Calculated properties

- NiCr4V5 (P4/mmm, tetragonal): r2SCAN net moment 0.58 μB/formula unit